Simulation summary

We ran HSE06+D3(BJ) on C26H28N4O2 (P2_1/c, No. 14) (remark: doubtful: the cell isn't fully relaxed) and found that its computed min. direct gap is 2.822 eV. When 3R graphite (carbon) (+1.12% shear strain between [1-100] and [11-20]) is calculated with r2SCAN+rVV10 (remark: doubtful: the gap is so narrow that the bands may be crossed or inverted), the computed min. direct gap is 0.016 eV. When unstrained C (diamond) is measured, the smallest direct gap is 7.3 eV (E0' transition).